Simulation summary

| formula | symmetry | functional | result |
|---|---|---|---|
| orthorhombic AgCl₅GeK₂ | Cmc2₁, no. 36 | r2SCAN+rVV10 | cell volume V (Z = 4) 963.7 Å³ |
| In2GaAsSb2 | I-4m2 | GGA-PBEsol | unit cell volume 364.7 Å³; number of atoms in the cell 12 |
| beta-gallium(II) selenide | P6₃/mmc, no. 194 | MACE-MPA-0+D3(BJ) (machine-learned potential) | volume of the unit cell (Z = 4) 198.7 Å³ |
| cadmium telluride | - | GGA-PBE | unit cell volume 290.0 Å³; number of formula units Z 4 |
| triclinic Al₂Ge₂O₇ | P-1, no. 2 | r²SCAN | unit cell volume 199.3 Å³; number of atoms in the cell 22 |
| monoclinic Ag₂Ba₂Te₃ | C2/m, no. 12 | r2SCAN+rVV10 | conventional cell volume (28 atoms) 925.1 Å³ |
| Ca2Zn3S4Se | I-4m2 | HSE | conventional cell volume (Z = 2) 490.2 Å³ |
| orthorhombic YZr | Pbcm, no. 57 | r²SCAN | volume of the conventional unit cell 227.8 Å³; number of atoms in the cell 8; volume per atom 28.47 Å³ |
| tetragonal CHfNNb | P4/mmm, no. 123 | GGA-PBE | volume of the unit cell (Z = 1) 45.69 Å³; volume per atom 11.42 Å³ |
| triclinic ClF₂Si | P-1, no. 2 | r²SCAN | unit cell volume (Z = 4) 329.9 Å³ |
| cubic In₃La | Pm-3m, no. 221 | r²SCAN | unit cell volume 108.3 Å³; number of formula units Z 1 |
| tetragonal As₃Ca₂CuRh₄ | P-4m2, no. 115 | r²SCAN | unit cell volume (Z = 1) 173.8 Å³; volume per atom 17.38 Å³ |
| monoclinic CoGePtSi | P2₁, no. 4 | PET-OMat-S (machine-learned potential) | unit cell volume 110.3 Å³; number of formula units Z 2; volume per atom 13.79 Å³ |
| wurtzite-kesterite silver zinc tin sulfide | - | r²SCAN | unit-cell volume 368.5 Å³; number of formula units Z 2 |
| InSCl | Pmmn | HSE06+D3 | unit cell volume (6 atoms) 138.7 Å³ |
| cubic AlNY₃ | Pm-3m, no. 221 | vdW-DF-cx | volume of the conventional unit cell 107.0 Å³; number of atoms in the cell 5 |
| tetragonal Ag₅GaZr | P4/mmm, no. 123 | r2SCAN+SOC | volume of the unit cell 133.0 Å³; number of atoms in the cell 7 |
| tetragonal Al₂CuPt | P4/mmm, no. 123 | GGA-PBE | unit-cell volume 56.49 Å³; number of atoms in the cell 4; volume per atom 14.12 Å³ |
| orthorhombic F₅TeTl | Pnma, no. 62 | r2SCAN+rVV10 | volume of the conventional unit cell 466.5 Å³; number of formula units Z 4 |
| Ag7Cd | Fm-3m | HSE | volume of the conventional unit cell 577.2 Å³; number of formula units Z 4 |
| Ag3CoF6 | P21/c | r2SCAN+U | cell volume 273.4 Å³; number of formula units Z 2 |
| orthorhombic Nb₃Si₂Zr | Fmm2, no. 42 | SevenNet-l3i5 (machine-learned potential) | conventional cell volume 411.6 Å³; number of atoms in the cell 24; volume per atom 17.15 Å³ |
| tetragonal sodium tetrafluoroaurate | I4/mcm, no. 140 | GGA-PBEsol | unit cell volume (Z = 4) 337.2 Å³; volume per atom 14.05 Å³ |
| tetragonal Ge₇Sn | I-42m, no. 121 | GGA-PBEsol | cell volume V 387.4 Å³; number of atoms in the cell 16 |